Calculated properties

rhombohedral Zn4Se3S [R3m], V_Zn defect, 3a site at x = 0, y = 0, z = 0.25, growth conditions giving the lowest defect formation energy by r²SCAN with HSE06 band edges => formation energy with Fermi level in mid gap 0.96 eV
AgMgGaSe3 [Cm], interstitial H, in the growth that favours it most by r²SCAN+rVV10 with HSE06 band edges => formation energy with Fermi level in mid gap 1.45 eV
Cu2CdGeTeS3 [Cm], Pm on Cd's site, in the growth that favours it most by r²SCAN with HSE06 band edges => formation energy with Fermi level in mid gap 1.32 eV
rhombohedral Ca2Pt3O8 [R-3m], La_Ca defect, equilibrated with the crystal's decomposition phases by r²SCAN with HSE06 band edges (remark: further charges may be stable) => formation energy with Fermi level in mid gap 0.80 eV
tetragonal Cd2SeS [P-4m2], F_Se defect, at the chemical potential limit most favorable to the defect by r²SCAN+rVV10 with HSE06 band edges (remark: further charges may be stable) => formation energy with Fermi level in mid gap 0.56 eV
rhombohedral GeSb2Te4 [R3m], N_Te defect, 3a site at x = 0, y = 0, z = 0.44, growth conditions giving the lowest defect formation energy by r²SCAN+rVV10 with HSE06 band edges => formation energy with Fermi level in mid gap 2.51 eV
orthorhombic C4H7ClN2Na2O4S [Imma], V_O defect, 8h site at (0, 0.08, 0.65), in equilibrium with the host's decomposition products by r²SCAN+rVV10 with HSE06 band edges => formation energy with Fermi level in mid gap 1.24 eV
AgP15 [P-1], S on P's site, site 2i at 0.37 0.55 0.63, in the growth that favours it most by r²SCAN+rVV10 with HSE06 band edges (remark: further charges may be stable) => formation energy with Fermi level in mid gap 0.34 eV
orthorhombic MgZn2O3 [Imm2], Al_Mg defect, at the chemical potential limit most favorable to the defect by r²SCAN with HSE06 band edges => formation energy with Fermi level in mid gap -1.08 eV
tetragonal HgBeTe2 [I-42d], vanadium at the Hg position, at the chemical potential limit most favorable to the defect by r²SCAN+rVV10 with HSE06 band edges (remark: further charges may be stable) => formation energy with Fermi level in mid gap 1.09 eV
monoclinic RbBe2P3O10 [C2/c], H_i defect, at the chemical potential limit most favorable to the defect by r²SCAN with HSE06 band edges => formation energy with Fermi level in mid gap 1.67 eV
AgZnGaS3 [Cm], Zn on Ga's site, in the growth that favours it most by r²SCAN with HSE06 band edges (remark: further charges may be stable) => formation energy with Fermi level in mid gap -0.14 eV
tetragonal Ag2BeSiS4 [I-4], V_S defect, at the chemical potential limit most favorable to the defect by r²SCAN with HSE06 band edges (remark: further charges may be stable) => formation energy with Fermi level in mid gap 1.95 eV
triclinic C28H22N2O18Sm2 [P-1], V_H defect, chemical potentials from equilibrium with the compound's decomposition products, position 2i, (x, y, z) = (0.43, 0.39, 0.93) by r²SCAN+rVV10 with HSE06 band edges => formation energy with Fermi level in mid gap 2.22 eV
tetragonal YOF, V_Y defect, at the chemical potential limit most favorable to the defect by r²SCAN with HSE06 band edges => formation energy with Fermi level in mid gap 1.06 eV
orthorhombic InSiP3 [Pnma], H_i defect, at the chemical potential limit most favorable to the defect by r²SCAN with HSE06 band edges => formation energy with Fermi level in mid gap 1.48 eV
hexagonal W3MoS8 [P-6m2], V_W defect, 1a site at x = 0, y = 0, z = 0, growth conditions giving the lowest defect formation energy by r²SCAN+rVV10 with HSE06 band edges => formation energy with Fermi level in mid gap 3.78 eV
KZn4P3 [R-3m], O on P's site, site 6c at 0 0 0.27, in the growth that favours it most by r²SCAN with HSE06 band edges => formation energy with Fermi level in mid gap 1.75 eV
tetragonal GeSiS4 [I-4], Al_Si defect, at the chemical potential limit most favorable to the defect by r²SCAN with HSE06 band edges (remark: further charges may be stable) => formation energy with Fermi level in mid gap 0.35 eV
In2GeS4 [Pnma], In on Ge's site, in the growth that favours it most by r²SCAN with HSE06 band edges => formation energy with Fermi level in mid gap 0.73 eV
hexagonal ScAl3C3 [P63/mmc], Mg_Al defect, 4f site at (1/3, 2/3, 0.63), at the chemical potential limit minimizing the defect formation energy by r²SCAN with HSE06 band edges => formation energy with Fermi level in mid gap 0.67 eV
orthorhombic HgCd2Se2S [Cmc21], Ni_Cd defect, at the chemical potential limit most favorable to the defect by r²SCAN+rVV10 with HSE06 band edges => formation energy with Fermi level in mid gap 0.69 eV
Rb3Tl2I5 [C2/m], interstitial I, in the growth that favours it most by r²SCAN+rVV10 with HSE06 band edges => formation energy with Fermi level in mid gap 1.88 eV
monoclinic SrGa2O4 [P21], F_O defect, 2a site at x = 0.09, y = 0.48, z = 0.73, growth conditions giving the lowest defect formation energy by r²SCAN with HSE06 band edges (remark: further charges may be stable) => formation energy with Fermi level in mid gap 0.16 eV
β-InSe [P63/mmc], S_Se defect, at the chemical potential limit most favorable to the defect by r²SCAN+rVV10 with HSE06 band edges => formation energy with Fermi level in mid gap 0.06 eV
Ruddlesden-Popper K3Zn2F7, In_Zn defect, at the chemical potential limit most favorable to the defect by r²SCAN with HSE06 band edges => formation energy with Fermi level in mid gap -0.06 eV
monoclinic Zn2Sn2AsP3 [C2], O_As defect, at the chemical potential limit most favorable to the defect by r²SCAN with HSE06 band edges => formation energy with Fermi level in mid gap 1.96 eV
rhombohedral K8At5Br3 [R-3m], K_i defect, at the chemical potential limit most favorable to the defect by r²SCAN+rVV10 with HSE06 band edges (remark: further charges may be stable) => formation energy with Fermi level in mid gap -0.15 eV
monoclinic Bi2PdZrO6 [C2], Sn_Bi defect, at the chemical potential limit most favorable to the defect by r²SCAN with HSE06 band edges (remark: further charges may be stable) => formation energy with Fermi level in mid gap 1.86 eV
antiperovskite Ca3SnO, La_Ca defect, at the chemical potential limit most favorable to the defect by r²SCAN with HSE06 band edges => formation energy with Fermi level in mid gap 0.21 eV
WMoSeS3 [P3m1], S vacancy, site 1b at 1/3 2/3 0.43, in the growth that favours it most by r²SCAN+rVV10 with HSE06 band edges => formation energy with Fermi level in mid gap 1.90 eV
InAs, Sb_In defect, at the chemical potential limit most favorable to the defect by r²SCAN+rVV10 with HSE06 band edges (remark: further charges may be stable) => formation energy with Fermi level in mid gap 0.67 eV